Simulation summary

N2 Si1 Zr4 (space group No. 63); r²SCAN; ΔE_f: -1.42 eV atom⁻¹